Calculations on Ba₄Ga₂Te₂S₅ (P4/mbm, no. 127) (T = 300 K) with r²SCAN+rVV10 yield a κ_ph of 1.9 W/(m·K), a lattice thermal conductivity κ_l in the absence of isotopic disorder of 1.9 W/(m·K), a phonon thermal conductivity for a grain size of 100 nm of 1.3 W/(m·K), a lattice heat diffusivity of 1.4 mm²/s, a C_V/V of 1.39 MJ/(m³ K) and a heat-capacity-weighted phonon–phonon linewidth in per cent of frequency of 1.9.

With r²SCAN, we obtain for Ti₂Pd₅ (C2/c, no. 15) an absorption cross section per unit volume of a small sphere in water from 400 to 700 nm of 10 μm²/μm³ and an absorption cross section per unit volume of a small sphere in water from 700 to 1350 nm of 4.5 μm²/μm³.